{"compound": "Ag5Cu3HP4O16", "space_group": "C2/c", "method": "r2SCAN meta-GGA", "300 K effective density of valence-band states NV [cm⁻³]": 2.6e+20, "separation of the two highest valence bands in the VBM spin channel [eV]": 0.00, "ΔE to VB top of opposite spin [eV]": 0.19}
{"compound": "HfZr3Rh4", "space_group": "P4/mmm", "method": "r2SCAN meta-GGA", "λ_dip (reflectance) [nm]": 480, "reflectance R(λ_dip) [%]": 32}
{"compound": "La6MgTe8", "space_group": "Fm-3m", "method": "r2SCAN+rVV10", "computed band gap in the presence of spin-orbit coupling [eV]": 0.00}
{"compound": "ZnTe", "space_group": "F-43m", "system": "Hf on Zn's site", "method": "HSE06 hybrid DFT", "transition level ε(+/2+) measured from the VBM [eV]": 1.00, "transition level ε(+/2+) measured down from the CBM [eV]": 1.32, "transition level ε(0/+) measured from the VBM [eV]": 1.70, "transition level ε(0/+) measured down from the CBM [eV]": 0.62, "transition level ε(−/0) measured from the VBM [eV]": 2.21, "transition level ε(−/0) measured down from the CBM [eV]": 0.11}
{"compound": "melt-quenched amorphous ITO (In:Sn = 84:16)", "method": "r2SCAN+rVV10", "remark": "a learned potential made the glass", "average Z*(In) [e]": 3.29, "average Z*(O) [e]": -2.16, "average Z*(Sn) [e]": 4.02}
{"compound": "Bi14O16(SeO4)5", "space_group": "C2", "method": "r2SCAN meta-GGA", "effective mass of electrons [m₀]": 0.94}
{"compound": "Sc3Hf2Zn3", "space_group": "Immm", "method": "r2SCAN meta-GGA", "average interband contribution to Im(ε) in the 800–2500 nm range": 32}
{"compound": "BaLa2Se4", "space_group": "I-42d", "method": "r2SCAN meta-GGA", "r²SCAN energy gap without spin-orbit interaction [eV]": 2.18}
{"compound": "YPSe2S2", "space_group": "P-1", "method": "r2SCAN+rVV10", "bulk modulus B0 [GPa]": 24}
{"compound": "RbSrAlF6", "space_group": "Imma", "method": "HSE06 hybrid DFT", "computed Eg^dir [eV]": 8.92, "computed band gap in the presence of spin-orbit coupling [eV]": 8.91}
{"compound": "Ca2BiPdO6", "space_group": "P21/c", "method": "r2SCAN meta-GGA", "intensity reflection coefficient at 450 nm [%]": 33, "intensity reflection coefficient at 550 nm [%]": 27, "intensity reflection coefficient at 633 nm [%]": 23, "intensity reflection coefficient at 650 nm [%]": 24}
{"compound": "CsSn2VBr8", "space_group": "P-1", "method": "r2SCAN+U+rVV10", "Vzz(V) [×10²¹ V/m²]": -7.63, "EFG asymmetry (V)": 0.11, "absolute value of the nuclear quadrupole coupling constant of vanadium [MHz]": 9.59, "max. NQR freq. (V) [MHz]": 2.05}
{"compound": "K3Y2TiS6", "space_group": "C2/m", "method": "r2SCAN meta-GGA", "energy above the ground-state hull [meV/atom]": 41, "cohesive energy of the solid [eV/atom]": 4.73, "D_calc [g/cm3]": 3.03}
{"compound": "ScZr3N4", "space_group": "C2/m", "method": "r2SCAN meta-GGA", "rigidity modulus [GPa]": 167, "Young's modulus of elasticity [GPa]": 410}
{"compound": "Pb (100)/single-layer WSi2N4", "method": "r2SCAN+rVV10 with HSE06 band edges", "remark": "this method failed a lab check: a barrier's change between two contacts, against spectra", "Schottky barrier Φn [eV]": 0.755, "Schottky barrier Φp [eV]": 1.94}
{"compound": "EuRh2P2", "space_group": "I4/mmm", "system": "151Eu Mössbauer spectrum", "method": "r2SCAN meta-GGA", "Eu isomer shift δ (vs. EuF3) [mm/s]": -7.2, "e²qQ for Eu [mm/s]": -4.39, "Vzz(Eu) [×10²¹ V/m²]": -3.49, "EFG asymmetry (Eu)": 0.00}